We ran r²SCAN on MgZrTi2N (space group P4/mmm) and found that its Zr 4d orbital occupancy per atom is 3.3, its mean energy of the filled zirconium 4d states measured from the Fermi level is -1.80 eV, its Ti 3d orbital occupancy per atom is 2.8, its mean energy of the filled titanium 3d states measured from the Fermi level is -1.62 eV, its N 2p orbital occupancy per atom is 4.2 and its mean energy of the filled nitrogen 2p states measured from the Fermi level is -5.10 eV.